DFT-r2SCAN run on LaCrN2 [Cmce, #64] finished: absolute value of eQV_zz/h at the chromium nucleus = 18.5 MHz, highest zero-field quadrupole resonance frequency of the Cr nuclei = 9.32 MHz
r2SCAN+rVV10 with HSE06 band edges run on TeSe5 [C2], Cl on Se's site, site 4c at 0.11 0.62 0.82, in the growth that favours it most finished: energy of defect formation with the Fermi level at the gap centre = 1.26 eV
DFT-r2SCAN run on hcp Hf [P63/mmc], (11-23) surface finished: vacuum work function = 3.4 eV [observed: Hf (P63/mmc): work function = 3.9 eV (commercially pure, 0.2-3% Zr)]
r2SCAN+rVV10 shifted to the HSE06 gap run on HoTe2O5Cl [P-1] (remark: 4f levels left out) finished: direct absorption onset at α = 1 μm⁻¹ = 4.17 eV, computed onset–gap separation (E_onset − E_gap) = 0.17 eV, direct absorption onset at α = 10 μm⁻¹ = 4.58 eV, α_direct at λ = 589 nm = 0.00 per μm, ideal PCE at 0.5 μm absorber thickness (direct transitions only) = 0.0 %
SOGGA run on AgHg2InSe4 [I-42m, #121] finished: minimum optical phonon frequency ω_min at the Γ point (imaginary modes negative) = 21.31 cm-1
r2SCAN+rVV10 run on Rb3Pd4F12 [Im-3m, #229] finished: formation enthalpy = -2.0 eV atom⁻¹
r2SCAN+U run on SrLaNiRuO6 [Pc], at 600 K finished: κ_L ∥ a (within one 100 nm grain) = 1.8 W/m-K, grain-interior phonon thermal conductivity parallel to b at 100 nm grain size = 1.7 W/m-K, phonon thermal conductivity in the c direction inside one 100 nm grain = 1.8 W/m-K
PET-OMat-S (machine-learned potential) run on LiHf2N3 [P-3m1, #164] finished: bulk modulus B_0 = 133 GPa
r2SCAN+SOC run on Sr3Co(CN)3 [P63/m], holes (remark: The undoped crystal's own electrons and holes change the coefficient by 10 μV/K or more up to 10¹⁸ per cm³ at 900 K, and the second set's often at heavier doping and lower temperature too. Those values hang on the gap, and on giving electrons and holes the same relaxation time. r2SCAN usually makes a gap too narrow. HSE06 gives these bands a gap of 1.68 eV) finished: thermopower S with 1e+18 carriers/cm³ at 900 K = 551 μV/K, thermopower S with 1e+19 carriers/cm³ at 900 K = 608 μV/K, thermopower S with 1e+20 carriers/cm³ at 900 K = 412 μV/K, thermopower S with 1e+21 carriers/cm³ at 900 K = 209 μV/K
DFT-HSE06 run on Mg3Sc3Zn2Al [P-62m, #189] finished: minimum optical phonon frequency ω_min at the Γ point (imaginary modes negative) = 96.26 cm-1
DFT-HSE06 run on K2CdZn2S4 [C2/m, #12] finished: computed smallest valence-to-conduction band separation at the same k-point = 2.92 eV, computed band gap with SOC = 2.92 eV
r2SCAN with HSE06 band edges run on Sr4Bi2O9 [P21/c, #14], point defect Cr_Bi, Wyckoff position 4e at (0.33, 0.51, 0.84) (remark: further charges may be stable) finished: full width at half maximum of the emission band at room temperature for hole capture at charge 0 = 0.51 eV
HSE06+SOC run on LaTe2 [Pma2], holes finished: (PF/τ)_max (300 K) = 34 ×10¹⁰ W/(m K² s), (PF/τ)_max (600 K) = 59 ×10¹⁰ W/(m K² s), (PF/τ)_max (900 K) = 72 ×10¹⁰ W/(m K² s)
r2SCAN+rVV10 run on TiSnO3 [P21/m, #11], (111) slab, terminated by Sn (out of SnO) over O, O, O (out of SnO) and Ti finished: surface energy = 0.8 J m-2
DFT-r2SCAN run on Zr2PdGa3 [P63/mmc, #194] finished: absorption cross section per unit volume of a small sphere in water from 400 to 700 nm = 14 μm²/μm³, absorption cross section per unit volume of a small sphere in water from 700 to 1350 nm = 5.6 μm²/μm³
DFT-r2SCAN run on NiCr2O4 [Fd-3m] finished: formation enthalpy = -2.0 eV atom⁻¹ [observed: formation enthalpy = -1375.7 kJ/mol (cubic, 298 K)]
r2SCAN+SOC run on Ba2Sr(BO3)2 [C2/m], holes finished: (PF/τ)_max (300 K) = 11 ×10¹⁰ W/(m K² s), (PF/τ)_max (600 K) = 21 ×10¹⁰ W/(m K² s), (PF/τ)_max (900 K) = 22 ×10¹⁰ W/(m K² s)
r2SCAN+rVV10 run on C6H5O3N [P21/m, #11] finished: E_hull = 335 meV per atom, cohesive energy per atom = 5.06 eV atom⁻¹, density = 1.63 g/cc
DFT-r2SCAN run on KYSe2 [R-3m] finished: minimum optical phonon frequency ω_min at the Γ point (imaginary modes negative) = 102.5 cm-1
r2SCAN with HSE06 band edges run on AgCuAl2Se4 [I-42m, #121], point defect Si_Al, growth conditions most conducive to defect formation finished: formation energy in the +1 charge state with the Fermi level at the valence band maximum = -0.02 eV, formation energy in the 0 charge state with the Fermi level at the valence band maximum = 1.48 eV, formation energy in the -1 charge state with the Fermi level at the valence band maximum = 3.00 eV, formation energy in the -2 charge state with the Fermi level at the valence band maximum = 5.56 eV
DFT-r2SCAN run on La3SbN2 [Pmmn, #59] finished: average Bader charge of La = 1.73 e, average Bader charge of Sb = -1.69 e, average Bader charge of N = -1.75 e
MS-PBEl run on CaLa2Zn [P4/mmm, #123] finished: computed band gap = 0.0 eV
r2SCAN with HSE06 band edges run on SrHfO3 [Pnma], Li on Sr's site finished: PL band width W(300 K) for electron capture by the 0 state = 0.65 eV
vdW-DF run on HfSnPtSe6 [P312, #149] finished: electron effective mass = 0.61 m_0
r2SCAN with HSE06 band edges run on tricalcium dinitride [R-3c, #167], point defect P_N finished: number of unpaired electrons (q = +1) = 1, number of unpaired electrons (q = 0) = 0.00
DFT-r2SCAN run on PtIn4 [I4/mmm] finished: ρλ product along the least favorable axis = 11.3 ×10⁻¹⁶ Ω m²
DFT-r2SCAN run on AlF4 [I41/amd, #141] finished: cell volume per atom = 11 Å3/atom
r2SCAN+U run on Ba2VO4 [I4/mmm, #139] finished: modulus of rigidity = 50.8 GPa, Young's modulus (Y) = 130 GPa, Poisson's ratio σ = 0.28, density = 6.09 g/cc, K = 101 GPa, universal elastic anisotropy index = 0.61
DFT-r2SCAN run on Ti2RhSi2 [C2/m, #12] finished: unscreened Drude plasma frequency ħω_p = 2.71 eV, minimum unscreened plasma energy over polarizations = 2.42 eV, lowest plasmon excitation energy = 18.96 eV, solar absorptance of an opaque sample = 45 %, visible light transmittance of a 10 nm film = 22 %, bandwidth of hyperbolic dispersion = 0.00 eV
HSE06+SOC run on Hg0.5625Cd0.4375S0.75Se0.25/CdS grown on InP(001) finished: conduction band offset of the second layer with respect to the first layer = 0.701 eV, valence band offset of the first layer with respect to the second layer = 0.531 eV, computed bandgap of the first layer = 0.860 eV, computed bandgap of the second layer = 2.09 eV
WC run on TiZnIn2 [P4/mmm, #123] (remark: doubtful: differences from other cells or methods may come from unequal k-meshes, smearings or other settings) finished: minimum optical phonon frequency ω_min at the Γ point (imaginary modes negative) = 98.08 cm-1
r2SCAN+U run on RbKMnF6 [F-43m, #216] finished: cell volume per atom = 16 Å3/atom